Calculated properties

## AgMg8O32P8Sr3 (space group P-1)
PBE0 results
volume of the unit cell: 709.8 Å³
number of formula units Z: 1

## AgMoPt2 (space group P4/mmm)
HSE06 hybrid DFT results
volume of the unit cell: 62.35 Å³
number of atoms in the cell: 4

## galena (lead sulphide) (space group Fm-3m)
SCAN results
volume of the unit cell (Z = 4): 211.7 Å³
volume per atom: 26.46 Å³

## As4NiPd3Zn4 (space group P-43m)
MACE-MPA-0 (machine-learned potential) results
volume of the unit cell (Z = 1): 206.6 Å³

## aluminum orthovanadate (space group Cmcm)
SevenNet-0+D3(BJ) (machine-learned potential) results
volume of the unit cell (Z = 4): 264.4 Å³

## Ga2SeTe (space group R3m)
revPBE+D3 results
volume of the unit cell (hexagonal axes, 12 atoms): 343.8 Å³

## AcLa4 (space group R-3m)
r²SCAN+rVV10 results
volume of the unit cell (hexagonal axes): 563.4 Å³
number of formula units Z: 3

## Mn3PtAs (space group P-4m2)
GGA-PBEsol results
volume of the unit cell (5 atoms): 88.16 Å³
volume per atom: 17.63 Å³

## GeZn2 (space group Fd-3m)
GGA-PBEsol results
volume of the unit cell: 388.2 Å³
number of atoms in the cell: 24

## Na2Zn3(SeO3)4 (space group C2/c)
DFT-LDA results
volume of the unit cell (Z = 4): 1108 Å³
volume per atom: 13.19 Å³

## CsLi3Ta2Nb2S12 (space group C2/m)
MACE-MPA-0 (machine-learned potential) results
volume of the unit cell: 824.3 Å³
number of atoms in the cell: 40

## CdO2Zn (space group P-4m2)
GGA-PBEsol results
volume of the unit cell: 55.58 Å³
number of atoms in the cell: 4
volume per atom: 13.89 Å³

## Au4PdSr (space group F-43m)
GGA-PBEsol results
volume of the unit cell: 466.7 Å³
number of atoms in the cell: 24

## InGaMgO4 (space group R3m)
GGA-PBE results
volume of the unit cell (hexagonal axes): 257.6 Å³
number of formula units Z: 3

## Co3Ge2SiTi3 (space group P-6)
GGA-PBEsol results
volume of the unit cell: 117.4 Å³
number of formula units Z: 1

## Na2HfTeO6 (space group R-3)
HSE06 hybrid DFT results
volume of the unit cell (hexagonal axes, 30 atoms): 355.8 Å³

## NiAs-type baria (space group P63/mmc)
SevenNet-0+D3(BJ) (machine-learned potential) results
volume of the unit cell: 84.67 Å³
number of atoms in the cell: 4

## Ca2Cl6Zn (space group C2/m)
PBE+D3(BJ) results
volume of the unit cell (18 atoms): 454.3 Å³

## GaNiZr (space group P-62m)
r2SCAN meta-GGA results
volume of the unit cell: 139.9 Å³
number of atoms in the cell: 9

## O8TiV3 (space group Pm)
MACE-MPA-0 (machine-learned potential) results
volume of the unit cell (12 atoms): 203.0 Å³

## NaMgZnBeScSe5 (space group Pm)
HSEsol results
volume of the unit cell (20 atoms): 418.0 Å³

## B2Mo2Tc (space group P4/mbm)
r2SCAN meta-GGA results
volume of the unit cell: 110.9 Å³
number of formula units Z: 2

## Pd4Zn (space group I4/m)
r2SCAN meta-GGA results
volume of the unit cell: 146.0 Å³
number of formula units Z: 2

## Pb5C4Ge (space group Cm)
r2SCAN meta-GGA results
volume of the unit cell (Z = 2): 419.2 Å³

## B2CLa (space group R-3m)
r2SCAN meta-GGA results
volume of the unit cell (hexagonal axes, Z = 9): 466.1 Å³

## Ba2Pd6Si (space group R-3m)
r2SCAN meta-GGA results
volume of the unit cell (hexagonal axes): 532.7 Å³
number of atoms in the cell: 27

## C3Si4Sn3 (space group R3m)
r2SCAN meta-GGA results
volume of the unit cell (hexagonal axes, Z = 3): 537.3 Å³

## Au2LaMgZn2 (space group C2/m)
SevenNet-l3i5 (machine-learned potential) results
volume of the unit cell (Z = 2): 253.2 Å³

## Sn3As4 (space group Fd-3m)
GGA-PBE results
volume of the unit cell: 1572 Å³
number of atoms in the cell: 56

## rock-salt yttrium monoantimonide (space group Fm-3m)
vdW-DF-cx results
volume of the unit cell (8 atoms): 230.8 Å³
volume per atom: 28.85 Å³

## AuO4Re (space group C2/c)
r2SCAN meta-GGA results
volume of the unit cell: 448.8 Å³
number of atoms in the cell: 24

## LiAs (space group P4/mmm)
PET-MAD-S 1.6 (machine-learned potential) results
volume of the unit cell: 32.15 Å³
number of formula units Z: 1